formula  symmetry  case  method  remark  result
orthorhombic Rb$_{2}$SbCl$_{2}$F$_{3}$  No. 36  -  DFT (r2SCAN)  with a line 83% as strong at 220 cm⁻¹  dominant Raman peak position (120–400 cm⁻¹ window) 187 cm⁻¹
orthorhombic CaBeI$_{4}$  No. 31  window: 120 400  r²SCAN+rVV10  -  dominant Raman peak position (120–400 cm⁻¹ window) 137 cm⁻¹; absolute Raman efficiency of the dominant line in the 120–400 cm⁻¹ window 36.3 10⁻⁹ per cm and steradian; total Raman dS/dΩ (non-LO modes, 120–400 cm⁻¹) 87.2 10⁻⁹ per cm and steradian; area fraction of the most intense Raman band in the 120–400 cm⁻¹ range among all bands above 50 cm⁻¹ (excluding longitudinal modes) 12 %; highest zone-centre vibrational wavenumber excluding the longitudinal-optical (LO) shift 467 cm⁻¹
orthorhombic Pb$_{3}$Br$_{2}$Cl$_{4}$  No. 19  window: 120 400  r²SCAN+rVV10  -  dominant Raman peak position (120–400 cm⁻¹ window) 155 cm⁻¹; absolute Raman efficiency of the dominant line in the 120–400 cm⁻¹ window 268.3 10⁻⁹ per cm and steradian; total Raman dS/dΩ (non-LO modes, 120–400 cm⁻¹) 846.1 10⁻⁹ per cm and steradian; area of the dominant Raman band in the 120–400 cm⁻¹ window normalised to the whole-spectrum area 17 %; highest zone-centre vibrational wavenumber excluding the longitudinal-optical (LO) shift 210 cm⁻¹
orthorhombic CaGa$_{2}$Br$_{5}$Cl  No. 62  window: 120 400  r²SCAN+rVV10  -  dominant Raman peak position (120–400 cm⁻¹ window) 186 cm⁻¹; absolute Raman efficiency of the dominant line in the 120–400 cm⁻¹ window 293.7 10⁻⁹ per cm and steradian; total Raman dS/dΩ (non-LO modes, 120–400 cm⁻¹) 808.8 10⁻⁹ per cm and steradian; area of the dominant Raman band in the 120–400 cm⁻¹ window normalised to the whole-spectrum area 23 %; highest zone-centre vibrational wavenumber excluding the longitudinal-optical (LO) shift 344 cm⁻¹